- NaBiF₄ (space group P4/mmm): AM05 unit cell volume (Z = 1) 87.40 Å³
- CdZn₂MnN₁₆H₃₂Cl₈ (space group P2/m): r2SCAN+rVV10 unit-cell volume (Z = 1) 571.8 Å³
- CuGa₂VN₄ (space group I-42m): DFT (r2SCAN) volume of the unit cell 178.6 Å³, number of formula units Z 2
- C₁₆H₂Br₂F₁₀N₄ (space group P-1): r2SCAN+rVV10 unit cell volume 403.2 Å³, number of atoms in the cell 34
- ScCuSTe (space group C2/m): DFT (r2SCAN) unit cell volume (Z = 4) 351.4 Å³, volume per atom 21.96 Å³
- IrPdMg₂ (space group Fm-3m): DFT-LDA cell volume V (16 atoms) 231.1 Å³
- AgCd₂InSe₂S₂ (space group Fmm2): rMS-RPBEl cell volume V 877.9 Å³, number of atoms in the cell 32
- OsO₂F (space group P2₁2₁2₁): r2SCAN+rVV10 volume of the unit cell 194.4 Å³, number of atoms in the cell 16
- CdHg4Se3Te2 (space group Cm): DFT (r2SCAN) volume of the unit cell 634.8 Å³, number of atoms in the cell 20, volume per atom 31.74 Å³
- Sc₂SI₂ (space group R-3m): r2SCAN+rVV10 volume of the conventional unit cell (hexagonal axes, 15 atoms) 391.6 Å³, volume per atom 26.11 Å³
- Na₂B₈O₁₃ (space group P2₁/c): vdW-DF2 unit cell volume (Z = 4) 1001 Å³
- Ag₂HgSnTe₄ (space group I-4): r2SCAN+rVV10 unit cell volume 533.6 Å³, number of atoms in the cell 16, volume per atom 33.35 Å³
- CaMgH₂N₂ (space group Pnnm): PET-OMat-S (machine-learned potential) volume of the unit cell 115.6 Å³, number of formula units Z 2
- Ta₅Mo (space group P4/mmm): DFT (r2SCAN) conventional cell volume 105.4 Å³, number of formula units Z 1
- Cr₂VO₆ (space group P4₂/mnm): r2SCAN+U volume of the unit cell (18 atoms) 173.3 Å³
- InGaN₂ (space group Pmc2₁): PET-MAD-S 1.6 (machine-learned potential) unit cell volume 106.6 Å³, number of atoms in the cell 8